r2SCAN+U+rVV10 gives Br$_{4}$CdMn (#166) a hole effective mass m$_{h}$* in the (001) plane of 1.7 m_e. r2SCAN+rVV10 predicts that AgAlSTe (#24) has an average volume of silver atoms by Bader partitioning of 22.7 Å³, an average volume of aluminum atoms by Bader partitioning of 6.5 Å³, an average volume of tellurium atoms by Bader partitioning of 41.6 Å³ and an average volume of sulfur atoms by Bader partitioning of 30.1 Å³. r²SCAN gives Ag$_{3}$La$_{2}$PdSn$_{4}$ (#115) an intensity reflection coefficient at 450 nm of 49 %, an intensity reflection coefficient at 550 nm of 52 %, an intensity reflection coefficient at 633 nm of 55 % and an intensity reflection coefficient at 650 nm of 55 %. r²SCAN gives AsCaP (#9) a ΔE$_{hull}$ of 69 meV per atom, an E$_{coh}$ of 3.63 eV/atom and a density ρ of 3.53 g/cm3. r2SCAN+U predicts that CuNaO$_{2}$ (#62) has a density ρ of 4.37 g/cm3 and an E$_{hull}$ (compound itself excluded from the hull) of 9 meV per atom. an optimally tuned hybrid with spin-orbit coupling predicts that BaO$_{6}$PbSn$_{2}$ (#146) has a theoretical band gap E$_{g}$ of 3.10 eV. r²SCAN gives Ca$_{3}$N$_{6}$NpY$_{2}$ (#12) a shortest Np–N bond length of 2.19 Å, a shortest Y–N bond length of 2.41 Å and a shortest Ca–N bond length of 2.49 Å. r²SCAN predicts that Al$_{2}$As$_{3}$Ga$_{2}$N (#156) has a V/N of 19.5 Å³/atom. r²SCAN gives phase II CsNO$_{3}$ an in-plane (ab) electron effective mass of 19 m_e and a m$_{e}$* along c of 5.1 m_e. HSE predicts that Ag (Fm-3m) has a DOS within ~0.4 eV of E$_{F}$ of 0.235 states/eV per atom. r2SCAN+rVV10 gives HNbPo$_{2}$ (#160) an energy separation between the two highest valence bands of 1.54 eV. r²SCAN predicts that CCaO$_{3}$ (#2) has a bulk/shear modulus ratio of 2.18, a longitudinal elastic wave velocity (v$_{l}$) of 6.11 km s⁻¹, a v$_{t}$ of 3.26 km s⁻¹, a mean acoustic wave velocity of 3.64 km s⁻¹, a Debye temperature θ$_{D}$ of 474 K and a lower limit of lattice thermal conductivity of 1.3 W m⁻¹ K⁻¹. As measured, CCaO3 (calcite, R-3c) has a longitudinal speed of sound of 6.571 km/s (298 K, Hill average of single-crystal stiffnesses, ultrasonic pulse), a transverse speed of sound of 3.27 km/s (isotropic polycrystalline average) and a Debye temperature of 494.8 K (single crystal, 298 K, from elastic constants, Hill average from single-crystal elastic constants, ultrasonic pulse). HSE gives La$_{2}$NiO$_{4}$ (#64) an ion-clamped dielectric constant of 4.60, an optical refractive index of 2.15, a birefringence Δn of 0.092, a reflectivity below the band gap of 0.133 and an electronic polarisability of 12.4 Å³ per formula unit. r2SCAN and PBEsol+U predicts that CrS$_{3}$Sm (#62) has an ion-clamped dielectric constant of 12.2, an ionic permittivity of 9.49, an optical refractive index of 3.49, a birefringence Δn of 0.377, a reflectivity below the band gap of 0.308 and an electronic polarisability of 17.6 Å³ per formula unit. r²SCAN gives CePa9O20 (P-1) a V/N of 13.7 Å³/atom. r2SCAN+U gives Cl$_{6}$In$_{2}$Np (#136) a shortest Np–Cl bond length of 2.61 Å and a shortest In–Cl bond length of 3.11 Å. HSE gives Hf7ZrSi2C4 (Cm) a DOS within ~0.4 eV of E$_{F}$ of 0.304 states/eV per atom and an E$_{mix}$ (ref. Zr$_{4}$SiC$_{2}$ and Hf$_{4}$SiC$_{2}$, both Cmcm) of 4.186 meV per atom. r²SCAN gives LaO$_{6}$Rh$_{2}$Sr (#44) a theoretical band gap E$_{g}$ of 0.00 eV. r²SCAN gives Ge$_{2}$La$_{3}$Si$_{2}$ (#12) an imaginary part of the dielectric constant due to interband transitions at 3 eV of 14 and an imaginary part of the dielectric constant due to interband transitions at 5 eV of 8.8. r2SCAN+rVV10 predicts that INpO (#129) has a bulk layer spacing d of 8.92 Å and a nearest atom-pair distance across the interlayer gap of 4.21 Å. GGA-PBEsol gives IrKO$_{6}$SrW (#216) (remark: without LO-TO splitting) a highest phonon wavenumber at q = 0 (without LO–TO splitting) of 862 cm⁻¹. r2SCAN+rVV10 gives Dy$_{6}$IrO$_{12}$ (#148) (remark: 4f moments left out; the magnetic order is undecided) a highest magnetic moment on any atom of 1.23 Bohr magnetons, a μ$_{0M}$ of 0.14 T and an energy by which FM order is favored over the best competing order of -3 meV per magnetic atom. r2SCAN+rVV10 predicts that 4H-I$_{2}$Pb (temp. 300 K) has a phonon frequency below which 50% of the heat is carried of 23 cm⁻¹ and a phonon frequency below which 90% of the heat is carried of 86 cm⁻¹. r2SCAN+rVV10 predicts that C$_{14}$H$_{12}$N$_{2}$O$_{2}$ (#14) has a theoretical smallest direct gap of 2.15 eV. r²SCAN predicts that IrRh$_{2}$Sn$_{4}$ (#12) has an orbital-resolved DOS at E$_{F}$ for Rh 4d (eV⁻¹ per Rh atom) of 0.42, an orbital-resolved DOS at E$_{F}$ for Ir 5d (eV⁻¹ per Ir atom) of 0.32, an orbital-resolved DOS at E$_{F}$ for Sn 5s (eV⁻¹ per Sn atom) of 0.048 and an orbital-resolved DOS at E$_{F}$ for Sn 5p (eV⁻¹ per Sn atom) of 0.32. HSE gives GeSi5C5Sn (P3m1) (+1.6% biaxial strain in the (0001) plane, other dimensions held) a DOS within ~0.4 eV of E$_{F}$ of 0.088 states/eV per atom. r2SCAN+rVV10 gives AuCu7Sn8 (P-3m1) a DOS within ~0.4 eV of E$_{F}$ of 0.305 states/eV per atom. PET-OMat-S (machine-learned potential) predicts that Sc2TiSnN (P4/mmm) has a single-crystal elastic constant C44 of 64.13 GPa, a ν$_{VRH}$ of 0.272, a polycrystalline longitudinal sound velocity of 5.969 km s⁻¹, an aggregate shear-wave velocity V$_{S}$ of 3.339 km s⁻¹ and a Debye temperature derived from elastic moduli of 431.4 K. HSE predicts that ordered NiSeBr$_{0.5}$Cl$_{0.5}$ (#25) has a maximum absolute site-projected moment within Ni spheres of 0.95 Bohr magnetons. r2SCAN+rVV10 predicts that cubic FeNi$_{3}$(110)/monoclinic HfO$_{2}$(10$\bar{1}$) has a shortest nearest-neighbour distance across the interface of 1.80 Å and an interface dipole of 0.175 eV. r²SCAN gives neutral Se$_\text{Hg}$ (site 1 of 4) in ordered Mg$_{0.2}$Hg$_{0.8}$Se$_{0.2}$Te$_{0.8}$ (#44) (simulation box of 30 atoms) an average displacement of first-nearest-neighbor atoms away from the defect site of 0.019 Å and a max. displacement of host atoms of 0.639 Å. r²SCAN gives CuLa$_{2}$PdZn$_{4}$ (#38) a plasma frequency ω$_{p}$ of 3.36 eV, a root-mean-square Fermi velocity of 4.60 ×10⁵ m/s, a ρ$_{0}$ × λ of 21.5 ×10⁻¹⁶ Ω m², an ω$_{p}$,min of 2.71 eV, a Drude plasma energy (maximum over directions) of 3.85 eV and a best-axis ρλ of 17.6 ×10⁻¹⁶ Ω m².